formula & space group & case & theory & result \\
\hline
Bi$_{2}$GeTe$_{4}$ & R$\bar{3}$m & temperature: 600, bands: hse06, carriers: holes, doping: 19 & AMSET without the carriers' screening of phonons (r2SCAN's bands fitted to HSE06's, with spin-orbit coupling) & POP share of the total hole scattering rate at 600 K (pure crystal) 85 %; inverse hole lifetime due to polar phonons in the impurity-free crystal at 600 K 109.2 per ps; AMSET-predicted p-type electrical conductivity at a carrier density of 10¹⁹ cm⁻³ and T = 600 K 112 S/cm; p-type Seebeck coefficient S (10¹⁹ cm⁻³, 600 K, AMSET) 219 μV K⁻¹ \\
Bi$_{2}$Te$_{3}$ & P$\bar{3}$m1 & temperature: 600, bands: hse06, carriers: holes, doping: 19 & AMSET without the carriers' screening of phonons (r2SCAN's bands fitted to HSE06's, with spin-orbit coupling) & POP share of the total hole scattering rate at 600 K (pure crystal) 87 %; inverse hole lifetime due to polar phonons in the impurity-free crystal at 600 K 130.0 per ps; AMSET-predicted p-type electrical conductivity at a carrier density of 10¹⁹ cm⁻³ and T = 600 K 161 S/cm; p-type Seebeck coefficient S (10¹⁹ cm⁻³, 600 K, AMSET) -42 μV K⁻¹ \\
Cu$_{2}$ZnSiSe$_{2}$S$_{2}$ & C2 & - & AMSET without the carriers' screening of phonons (r2SCAN's bands fitted to HSE06's, with spin-orbit coupling) & POP share of the total hole scattering rate at 600 K (pure crystal) 97 %; best-to-worst-axis S²σ ratio at 600 K from AMSET, at the hole concentration that maximises the best-axis S²σ 1.4; AMSET best-axis power factor S²σ at optimal hole doping at 600 K 24.3 μW/(cm K²); AMSET-predicted p-type electrical conductivity at a carrier density of 10¹⁹ cm⁻³ and T = 600 K 17 S/cm; μ$_{h}$ (p = 10¹⁹ cm⁻³, 600 K, AMSET) 10 cm²/Vs \\